Calculated properties

MnNiF4 (space group Cmmm, no. 65) by DFT-PBE → unit cell volume 148.6 Å³, number of formula units Z 2
Pt3Se4Te2 (space group P3m1, no. 156) by PBE+D3(BJ) → volume of the unit cell 190.0 Å³, number of formula units Z 1
LiCuO2 (space group P41212, no. 92) by r2SCAN+rVV10 → cell volume (32 atoms) 278.1 Å³
CsCeCdSe3 (space group Cmcm) by vdW-DF-cx → unit cell volume 771.4 Å³, number of formula units Z 4
lutetium (space group P63/mmc, no. 194) by revPBE+D3 → unit-cell volume (2 atoms) 55.52 Å³
Ga4PAs2Sb (space group R3m) by DFT-r2SCAN → volume of the unit cell (hexagonal axes, 24 atoms) 565.5 Å³, volume per atom 23.56 Å³
BN (space group P-6m2) by rev-vdW-DF2 → unit-cell volume 35.36 Å³, number of formula units Z 2
alpha-lanthanum dicarbide by r2SCANh → unit-cell volume 102.5 Å³, number of formula units Z 2
NOCl (space group Pnma) by rVV10 → volume of the conventional unit cell 213.4 Å³, number of formula units Z 4
Ba2NbSnSe6 (space group P4/mmm, no. 123) by DFT-PBEsol → unit-cell volume (10 atoms) 280.6 Å³
L13 Pt3Cu by PET-OMAD-S (machine-learned potential) → unit cell volume (Z = 2) 113.5 Å³, volume per atom 14.19 Å³
SnWO4 (space group Pnna) by DFT-HSE06 → unit-cell volume 332.9 Å³, number of atoms in the cell 24
AgGa2AsTe2 (space group I-4m2, no. 119) by r2SCAN+SOC → volume of the conventional unit cell (12 atoms) 334.8 Å³
Sc2PBr (space group P4/mmm, no. 123) by DFT (LDA) → unit-cell volume 70.02 Å³, number of atoms in the cell 4
BaSrTi2O6 (space group Fm-3m) by r2SCAN+rVV10 → volume of the unit cell 492.0 Å³, number of atoms in the cell 40
Y7Ru6Sn23 (space group P-3m1, no. 164) by DFT-r2SCAN → unit-cell volume 837.0 Å³, number of atoms in the cell 36
TaWC2 (space group R-3m) by DFT-r2SCAN → cell volume V (hexagonal axes) 128.8 Å³, number of formula units Z 3
TaWAl10 (space group P312) by EAM (force field) → conventional cell volume 202.2 Å³, number of formula units Z 1
Ti2ZnAl3 (space group Cmmm, no. 65) by DFT-r2SCAN → volume of the unit cell 185.6 Å³, number of atoms in the cell 12
SrCrHO2 (space group P4/mmm, no. 123) by DFT-PBE → cell volume (Z = 1) 55.65 Å³, volume per atom 11.13 Å³
mercurous sulfate (space group P2/c, no. 13) by MACE-MPA-0 (a learned potential that was trained on PBE), at its own relaxed structure and not DFT's → unit cell volume 254.4 Å³, number of atoms in the cell 14
VMoPd8 (space group P4/m, no. 83) by SevenNet-0 (machine-learned potential) → conventional cell volume 151.4 Å³, number of formula units Z 1, volume per atom 15.14 Å³
CaGe2O5 (space group P-1) by DFT-r2SCAN → unit cell volume (Z = 2) 181.8 Å³
fluorite titanium dioxide (space group Fm-3m, no. 225) by PBE+rVV10L → unit cell volume 112.1 Å³, number of atoms in the cell 12
Ac2Ti2O7 (space group Cmc21, no. 36) by DFT-r2SCAN → unit cell volume (44 atoms) 585.6 Å³
ZrNb2Cd (space group P42/mmc) by DFT-r2SCAN → cell volume V 156.3 Å³, number of formula units Z 2
CaV(CO3)2 (space group R-3, no. 148) by r2SCAN+U → unit cell volume (hexagonal axes) 329.4 Å³, number of formula units Z 3
fcc copper by PET-OMat-S (machine-learned potential) → volume of the unit cell 47.13 Å³, number of atoms in the cell 4
Nd2ScSi2 (space group P4/mbm, no. 127) by DFT-r2SCAN → unit cell volume (10 atoms) 241.8 Å³
TlAgS (space group P21/m, no. 11) by optB86b-vdW → conventional cell volume (Z = 2) 149.8 Å³, volume per atom 24.96 Å³
YGa2N3 (space group P-3m1) by DFT-PBEsol → volume of the conventional unit cell 66.23 Å³, number of formula units Z 1, volume per atom 11.04 Å³
TaMn3 (space group P3m1) by DFT-r2SCAN → cell volume V (12 atoms) 168.4 Å³